First-principles data

| Compound | Space group | System | Theory | Remark | Result |
|---|---|---|---|---|---|
| TaFePtPd | I-4m2 | +1% biaxial strain in the (001) plane | r2SCAN meta-GGA | - | cell volume per atom 14.9 Å³/atom |
| LuS (100) (Fm-3m) deposited on Ga<sub>2</sub>Se<sub>3</sub> (010) (Cc) | - | - | r²SCAN+rVV10 | this method failed a lab check: work of separation | interface separation energy 1.36 J m-2 |